Experimental results

compound, source, Sommerfeld coefficient [mJ/(mol K²)]
Ta (bcc), measured, 5.86